Simulation summary

YHfIrO6 in P-31c; r2SCAN; unit cell volume (18 atoms): 233.5 Å³
LiLuNiPb in F-43m, no. 216; MS-B86bl; unit cell volume (16 atoms): 277.6 Å³
AlIn3Sb4 in Amm2, no. 38; PBE; unit cell volume: 557.6 Å³; number of formula units Z: 2
C2Ta2Y in R-3m, no. 166; PBE; unit cell volume (hexagonal axes, 15 atoms): 220.1 Å³; volume per atom: 14.67 Å³
EuI2 in Pnma; r²SCAN+rVV10; unit cell volume: 487.7 Å³; number of formula units Z: 4
BaGa2Pt2 in P4/nmm, no. 129; r2SCAN; unit cell volume: 210.2 Å³; number of atoms in the cell: 10
Al3Mo2Pt2Ti in P4mm, no. 99; HSE06; unit cell volume: 120.5 Å³; number of atoms in the cell: 8; volume per atom: 15.06 Å³
ordered CuIn0.5Al0.5Se2 in I-4, no. 82; SevenNet-l3i5 (machine-learned potential); unit cell volume (16 atoms): 379.9 Å³
AlB2N3 in P-4m2, no. 115; PET-OMAD-S (machine-learned potential); unit cell volume: 87.05 Å³; number of formula units Z: 2
Cs2O12Pu3Sc in C2/m, no. 12; r²SCAN+U; unit cell volume (36 atoms): 647.3 Å³; volume per atom: 17.98 Å³
La2Pd4GaAl in P-3m1; r2SCAN; unit cell volume (8 atoms): 165.7 Å³; volume per atom: 20.71 Å³
NiPdSe4 in P2/m, no. 10; PBE; unit cell volume (Z = 1): 118.8 Å³